First-principles data

When La₄Cu₂Fe₂O₁₁ (Pm) is calculated with r2SCAN+rVV10, the net magnetic moment μ is 0.00 Bohr magnetons per atom. We ran r2SCAN on Ca2LaSbO6 (P21/c) and found that its atomic volume is 14.0 Å³ per atom. When CsNbMoN₄ (P31c) is calculated with r2SCAN, the ρ is 4.22 g/cm³, the decomposition energy ΔEd (compound minus competing phases) is 33 meV atom⁻¹ and the cohesive energy Ec is 5.29 eV per atom. We ran r2SCAN on Ta (Im-3m) (+0.75% biaxial strain in the (001) plane) and found that its bulk resistivity at room temperature is 14.8 μΩ cm. As measured, unstrained Ta (Im-3m) has a resistivity of 13.5 μΩ cm (bulk). We ran r2SCAN+U+rVV10 on MnFe3O5 (Cmcm) and found that its ρ is 5.51 g/cm³ and its decomposition energy ΔEd (compound minus competing phases) is 41 meV atom⁻¹. When GeP₄Br₄ (F4̄3m) is calculated with r2SCAN, the ρ is 2.43 g/cm³, the decomposition energy ΔEd (compound minus competing phases) is 81 meV atom⁻¹ and the cohesive energy Ec is 2.84 eV per atom. We ran PBE on VMoN₂ (Imm2) and found that its atomic volume is 9.4 Å³ per atom. We ran r2SCAN on CdNiF6 (R-3) and found that its formation energy from the elements is -2.02 eV per atom. When a (001)-oriented LiAg surface (I4₁/amd) (7.5-Å-thick slab) is calculated with PBE, the average nearest-neighbor distance ⟨dNN⟩ is 2.782 Å, the distance between the top and bottom atomic planes of the slab is 6.155 Å and the shortest interatomic contact is 2.765 Å. We ran r2SCAN on Li₃MnN₂ (Pn3̄m) and found that its net magnetic moment μ is 0.00 Bohr magnetons per atom. When BaHg2As2 (P-3m1) is calculated with r2SCAN, the bulk modulus B is 48 GPa. We ran r2SCAN on α-CuGaO₂ and found that its conduction-band density of states effective mass is 0.50 mₑ, its effective electron mass mn* in the direction of lowest mass is 0.409 mₑ, its electron effective mass in the heaviest direction is 0.564 mₑ, its energy separation to the next conduction band at the CBM is 4.18 eV, its hole DOS mass is 14.44 mₑ and its hole effective mass in the lightest direction is 1.65 mₑ. We ran PBE+D3(BJ) on a sheet of CuAlI4 (C2/m) (1 layer) and found that its cleavage energy Ecl is 0.26 J/m². When BiTeBr (P3m1) is calculated with evGW0, the theoretical band gap is 1.93 eV. When it is measured, the band gap is 0.54 eV. We ran r2SCAN+U on ScGaCl₂F₄ (P1) (NSP calculation) and found that its shear elastic modulus is 18.3 GPa and its E is 48.9 GPa. When CsAgBr₃ (Pm3̄m) is calculated with r2SCAN, the ρ is 5.01 g/cm³.